Computed values

Formula, Space group, Method, N(E_F) with SOC [per eV per atom]
MgRhBi2, P-3m1, r2SCAN meta-GGA, 0.42